First-principles data

Compound  Symmetry  Case  Method  Result  observed
TaMnP  Pnma  -  PBE  crystallographic density Dx 11.38 g cm⁻³; energy above the lowest-energy combination of other phases -47 meV atom⁻¹; E_coh 5.95 eV per atom; DOS at EF 0.69 per eV per atom  -
RbPt₄P  C2/m  NM calculation  r2SCAN  crystallographic density Dx 11.69 g cm⁻³; E_coh 4.81 eV per atom; DOS at EF 0.412 per eV per atom  -
NaFeO2  I-4m2  -  r2SCAN+U  crystallographic density Dx 2.85 g cm⁻³; energy above the lowest-energy combination of other phases 92 meV atom⁻¹  NaFeO2 (phase not stated): density 4.05 g/cm³
ScRhPtZn  F4̄3m  -  r2SCAN  crystallographic density Dx 11.17 g cm⁻³; E_coh 5.10 eV per atom; DOS at EF 0.36 per eV per atom  -
KNaFeO(PO₄)  Pbcn  -  r2SCAN  crystallographic density Dx 3.27 g cm⁻³; energy above the lowest-energy combination of other phases 23 meV atom⁻¹; E_coh 4.89 eV per atom  -
Li₂PbGeS₄  I4̄2m  -  r2SCAN  crystallographic density Dx 4.18 g cm⁻³; energy above the lowest-energy combination of other phases -14 meV atom⁻¹; E_coh 3.66 eV per atom  density 4.244 g/cm³ (tetragonal, 173 K, calculated from X-ray cell)
ThAu₂  P6/mmm  -  r2SCAN  crystallographic density Dx 15.24 g cm⁻³; energy above the lowest-energy combination of other phases -62 meV atom⁻¹; E_coh 5.04 eV per atom; DOS at EF 0.53 per eV per atom  -
MnTiCl₅  C2/m  -  r2SCAN+U  crystallographic density Dx 2.63 g cm⁻³; energy above the lowest-energy combination of other phases 7 meV atom⁻¹  -
NaFe₂Cl₇  C2/c  -  r2SCAN+U+rVV10  crystallographic density Dx 2.89 g cm⁻³; energy above the lowest-energy combination of other phases 51 meV atom⁻¹  -
ordered Cs₀.₅Rb₀.₅F  P4/mmm  -  r2SCAN+rVV10  crystallographic density Dx 5.05 g cm⁻³; energy above the lowest-energy combination of other phases 57 meV atom⁻¹; E_coh 3.71 eV per atom  -
NbVSi  Pnma  -  r2SCAN  crystallographic density Dx 6.50 g cm⁻³; E_coh 5.97 eV per atom; DOS at EF 0.383 per eV per atom  -
MgAgAl  Cmcm  -  r2SCAN  crystallographic density Dx 4.89 g cm⁻³; energy above the lowest-energy combination of other phases -7 meV atom⁻¹; E_coh 2.87 eV per atom; DOS at EF 0.19 per eV per atom  -
HfMnGe  P6̄2m  -  r2SCAN  crystallographic density Dx 10.23 g cm⁻³; energy above the lowest-energy combination of other phases -135 meV atom⁻¹; E_coh 5.12 eV per atom; DOS at EF 0.39 per eV per atom  -
zircon-type ZrSiO₄  -  -  r2SCAN  crystallographic density Dx 4.63 g cm⁻³; energy above the lowest-energy combination of other phases -40 meV atom⁻¹; E_coh 7.04 eV per atom  density 4.6 g/cm³ (zircon, natural zircon sand grains)
LiTiVO₄  Pmc2₁  -  r2SCAN  crystallographic density Dx 4.00 g cm⁻³; E_coh 6.06 eV per atom  -
Sr₄Mn₃O₉  P6̄  -  r2SCAN+U  crystallographic density Dx 4.96 g cm⁻³; energy above the lowest-energy combination of other phases 78 meV atom⁻¹  -
K₂AlF₅  P4/mmm  -  r2SCAN  crystallographic density Dx 2.59 g cm⁻³; energy above the lowest-energy combination of other phases 10 meV atom⁻¹; E_coh 4.73 eV per atom  K2AlF5 (K2AlF5-3, orthorhombic Pbcn): density 2.97 g/cm³ (single crystal, 293 K, X-ray density, single-crystal X-ray diffraction)
Co₃NSe  Fd3̄m  -  PBEsol  crystallographic density Dx 7.98 g cm⁻³; DOS at EF 1.09 per eV per atom  -
O1-NiO₂  -  -  r2SCAN+rVV10  crystallographic density Dx 5.22 g cm⁻³; E_coh 4.46 eV per atom  -
Na₃TcO₂N₂  Fmm2  -  r2SCAN+rVV10  crystallographic density Dx 3.00 g cm⁻³; E_coh 4.25 eV per atom  -
CaSO4  Cmcm  no spin  PBE  crystallographic density Dx 2.84 g cm⁻³; E_coh 5.09 eV per atom  CaSO4 (Cmcm): density 2.96 g/cm³ (anhydrous), cohesive energy 2887.8 kJ/mol (298 K, enthalpy of atomisation at 298.15 K)
ThRuAu  P4/nmm  -  PBE  crystallographic density Dx 14.08 g cm⁻³; energy above the lowest-energy combination of other phases 95 meV atom⁻¹; E_coh 5.81 eV per atom; DOS at EF 0.67 per eV per atom  -
K₂LaTa₂O₇  I4/mmm  -  r2SCAN  crystallographic density Dx 6.60 g cm⁻³; E_coh 6.46 eV per atom; DOS at EF 0.10 per eV per atom  -
Th₂CSb  R3̄m  -  vdW-DF3-opt2  crystallographic density Dx 10.06 g cm⁻³; energy above the lowest-energy combination of other phases 81 meV atom⁻¹; DOS at EF 0.82 per eV per atom  -
Zn₄N₂ICl  Pc  -  PBE  crystallographic density Dx 4.87 g cm⁻³; energy above the lowest-energy combination of other phases 18 meV atom⁻¹; E_coh 2.56 eV per atom  -
CaSn₂I₆  R3̄m  -  r2SCAN+rVV10  crystallographic density Dx 4.72 g cm⁻³; energy above the lowest-energy combination of other phases 1 meV atom⁻¹; E_coh 2.95 eV per atom  -
Na₄MnPtS₄  Ibam  -  r2SCAN  crystallographic density Dx 3.52 g cm⁻³; E_coh 3.54 eV per atom  -
ScAlN2  P4/mmm  -  PBEsol  crystallographic density Dx 4.182 g cm⁻³; average nearest-neighbour interatomic distance 2.145 Å; average distance between Sc and its 6 nearest neighbours 2.149 Å; average distance between Al and its 6 nearest neighbours 2.149 Å  -
Li2HfH4  R-3m  -  r2SCAN  crystallographic density Dx 5.27 g cm⁻³; energy above the lowest-energy combination of other phases 57 meV atom⁻¹; E_coh 3.13 eV per atom; DOS at EF 0.11 per eV per atom  -
CuBS₂  I4̄2d  -  r2SCAN  crystallographic density Dx 4.09 g cm⁻³; energy above the lowest-energy combination of other phases -16 meV atom⁻¹; E_coh 4.44 eV per atom  -
Sr₄C₂Cl₅  Immm  -  r2SCAN+rVV10  crystallographic density Dx 3.23 g cm⁻³; energy above the lowest-energy combination of other phases 55 meV atom⁻¹; E_coh 4.73 eV per atom; DOS at EF 0.17 per eV per atom  -
NaYTiO₄  Pnma  -  r2SCAN  crystallographic density Dx 4.58 g cm⁻³; energy above the lowest-energy combination of other phases 51 meV atom⁻¹; E_coh 6.26 eV per atom  -